Simulation summary

When Sn4S3Se3Te2 [Pm] is calculated with r2SCAN+rVV10, the volume of the unit cell is 319.4 Å³ and the number of formula units Z is 1.
We ran PBEsol on Ti8GaC4 [I4/m] and found that its unit cell volume (26 atoms) is 338.9 Å³.
When Ti2As [Pnma] is calculated with MS0, the unit cell volume (12 atoms) is 190.7 Å³.
We ran PBE on CoIrSi2 [P21] and found that its unit cell volume is 98.46 Å³, its number of atoms in the cell is 8 and its volume per atom is 12.31 Å³.
When CdAg7 [Cmmm] is calculated with GFN1-xTB (tight binding), the volume of the conventional unit cell (Z = 2) is 300.4 Å³ and the volume per atom is 18.77 Å³.
When C13H9NSe [P212121] is calculated with HSE06+D3(BJ), the unit-cell volume (96 atoms) is 1012 Å³ and the volume per atom is 10.54 Å³.
We ran r²SCAN on VLi2O2 [P-3m1] and found that its unit-cell volume (Z = 1) is 43.15 Å³ and its volume per atom is 8.630 Å³.
When ZnPd5Sc3 [P63/mcm] is calculated with r²SCAN, the cell volume is 299.3 Å³ and the number of atoms in the cell is 18.
We ran HSE12s on AgCu3LuMg [R3m] and found that its unit cell volume (hexagonal axes, Z = 3) is 304.5 Å³.
We ran LDA on B4P3Sb [P3m1] and found that its volume of the unit cell (8 atoms) is 102.4 Å³.
We ran PET-OMat-S (machine-learned potential) on MgSnSe2 [R-3m] and found that its unit-cell volume (hexagonal axes, 12 atoms) is 295.1 Å³.
We ran r²SCAN on MgBaGeO4 [P63] and found that its unit cell volume is 669.1 Å³ and its number of formula units Z is 6.
We ran r2SCAN-L on GaNi2Y [R-3m] and found that its cell volume (hexagonal axes) is 198.5 Å³ and its number of formula units Z is 3.
We ran SevenNet-0 (machine-learned potential) on Pb3RhLa [I4mm] (remark: doubtful: it relaxed to a cell whose proportions differ from the given one's by over 8%) and found that its unit-cell volume (10 atoms) is 283.9 Å³.
When GaPd2Lu [Fm-3m] is calculated with PBE, the volume of the unit cell (16 atoms) is 281.3 Å³ and the volume per atom is 17.58 Å³.
We ran PBEsol on HZO [Pc] and found that its conventional cell volume is 133.4 Å³ and its number of atoms in the cell is 12.